DFT results

[GGA-PBEsol] tetragonal NiPd₆Sn (P4/mmm, #123): density = 11.55 g/cm³, energy above competing phases = 59 meV/atom, states at Fermi level = 1.16 per eV per atom
[r²SCAN] trigonal BaGa₄O₇ (P-31c, #163): density = 5.72 g/cm³, cohesive energy = 5.09 eV/atom